DFT results

C16H20CaO12P2 [#2] was studied in r2SCAN+rVV10, where its mean on site force constant (Ca) equals 150 N/m, its mean on site force constant (H) equals 230 N/m, its mean on site force constant (C) equals 794 N/m, its mean on site force constant (P) equals 960 N/m and its mean on site force constant (O) equals 445 N/m.

Within DFT-r2SCAN, As2C2MnTi3 [#156] is found to have a mean interband ε2 from 800 to 2500 nm of 35.

Holes in F6KRb2Y [#14] was studied in r2SCAN + spin-orbit coupling (remark: The holes are so heavy that they may hop rather than move in bands, which the calculation assumes), where its Seebeck coefficient at 300 K (doping 1e+18 per cm³) equals 842 μV/K, its Seebeck coefficient at 300 K (doping 1e+19 per cm³) equals 643 μV/K, its Seebeck coefficient at 300 K (doping 1e+20 per cm³) equals 445 μV/K and its Seebeck coefficient at 300 K (doping 1e+21 per cm³) equals 247 μV/K.

Mg4Rh2Ag3 [P-3m1] was studied in DFT-r2SCAN, where its field gradient Vzz (Rh) equals -3.27 ×10²¹ V/m² and its field gradient's asymmetry (Rh) equals 0.00.

C4H7N2O3PZn [#19] was studied in r2SCAN+rVV10, where its bulk modulus equals 20 GPa.

ordered Si0.5Sn0.5 [#186] was studied in DFT-HSE06, where its lowest optical phonon at the zone centre (negative if imaginary) equals 38.22 cm⁻¹.

Cl3Cu5S2 [#8] was studied in DFT-r2SCAN, where its least plasma energy over polarisations equals 1.32 eV, its ratio of the second-greatest to the greatest of the three principal plasma energies equals 0.61, its share of sunlight that a flat surface absorbs equals 69 % and its contrast of the reflectance between polarisations at 555 nm equals 4 points.

MgO8P4 [#2] was studied in DFT-HSE06, where its density equals 2.653 g/cm³, its mean distance to the nearest neighbour equals 1.644 Å, its lattice constant a equals 5.724 Å, its lattice constant b equals 5.787 Å, its lattice constant c equals 6.234 Å and its mean distance from the P site to its 6 nearest neighbours equals 2.177 Å.

CaInLa [#194] was studied in DFT-r2SCAN, where its resistivity times mean free path along worst axis equals 256 ×10⁻¹⁶ Ω m².

Within r2SCAN+rVV10, BCs2GaSe4 [#5] is found to have a formation energy of -0.95 eV/atom.

TbRhAs [Pnma] was studied in DFT-r2SCAN (remark: 4f moments left out), where its magnetic moment equals 0.00 μB/atom.

Pd substituting for Ni in NiCo2S4 [I41/amd] (1 in 4) was studied in DFT-r2SCAN, where its substitution energy equals 0.59 eV.

The (10-1) surface of Sn2TeSe6 [C2/m] (ending in half a plane of Se over half a plane of Se, Sn, Se and Sn, from the bulk band edges) was studied in DFT-HSE06, where its surface ionization energy equals 5.97 eV.

Within DFT-r2SCAN, Al6Au2Ba2Ge3 [#107] is found to have an elastic constant (C11) of 123 GPa, an elastic constant (C12) of 33.0 GPa, an elastic constant (C13) of 41.3 GPa, an elastic constant (C33) of 73.8 GPa, an elastic constant (C44) of 23.4 GPa and an elastic constant (C66) of 35.4 GPa.

LiSmGe [P-62m] was studied in DFT-r2SCAN (remark: may be too low, without LO-TO splitting), where its highest phonon frequency equals 376 cm-1.

Within r2SCAN+rVV10, Pd3CrTe8 [C2/m] is found to have a states at the Fermi level per eV per atom of its element (Pd 4d) of 0.19, a states at the Fermi level per eV per atom of its element (Cr 3d) of 0.19, a states at the Fermi level per eV per atom of its element (Te 5s) of 0.019 and a states at the Fermi level per eV per atom of its element (Te 5p) of 0.34.

Within DFT-r2SCAN, Pt9GaAl2 [P4/mmm] is found to have a states at the Fermi level of 0.69 per eV per atom.

Al6HfW [#123] was studied in DFT-r2SCAN, where its interband ε2 (3 eV) equals 26 and its interband ε2 (5 eV) equals 13.

The Tb_W defect in BO9Tb3W [#173] was studied in r2SCAN with HSE06 band edges, where its zero phonon line (electron capture at charge -2) equals 2.87 eV, its relaxation energy (electron capture at charge -2) equals 1.17 eV, its mean phonon energy (electron capture at charge -2) equals 47 meV, its lower bound on the Huang Rhys factor (electron capture at charge -2) equals 24.7, its classical barrier to nonradiative capture (electron capture at charge -2) equals 0.61 eV and its emission peak if radiative (electron capture at charge -2) equals 1.70 eV.

Ti at infinite dilution in Ge2Pd2Y [#139] was studied in DFT-r2SCAN (remark: it replaces Pd; with a chemical potential of -0.97 eV for the replaced atom), where its heat of solution from its element equals -0.72 eV.

O4Rb2Zn3 [#15] was studied in DFT-HSE06, where its calculated band gap equals 3.14 eV.

Within DFT-r2SCAN, CaF8Y2 [#123] is found to have a formation energy of -4.34 eV/atom.

Within HSE06 + spin-orbit coupling, half-Heusler NiSnTh is found to have a undoped carriers of each sign (300 K) of 4.1e+17 per cm³, a undoped carriers of each sign (600 K) of 9e+18 per cm³ and a undoped carriers of each sign (900 K) of 3.6e+19 per cm³.

Within r2SCAN+rVV10 with HSE06 band edges, AlF3 (11-20) (R-3c) with a BaZnOS (010) (Cmcm) overlayer is found to have a valence offset (film less substrate) of 6.31 eV and a conduction offset (film less substrate) of -1.06 eV.